Computed values

## IrGa (No. 62)
DFT-PBEsol results
conventional cell volume: 117.3 Å³
number of atoms in the cell: 8

## La4Ge2SSe (Cmmm)
DFT (r2SCAN) results
unit cell volume: 463.5 Å³
number of atoms in the cell: 16